## hexagonal HfPtSi [P6_3mc]
DFT (r2SCAN) results
conventional cell volume (6 atoms): 101.2 Å³

## B2 PdCu [Pm-3m]
DFT (LDA) results
conventional cell volume (2 atoms): 25.14 Å³

## laitakarite (Bi4Se3) [R-3m]
PET-MAD-S 1.6+D3(BJ) (machine-learned potential) results
conventional cell volume (hexagonal axes, 21 atoms): 647.5 Å³

## tetragonal Y2Pd4GeSi3 [P-4m2]
DFT (r2SCAN) results
conventional cell volume: 174.1 Å³
number of formula units Z: 1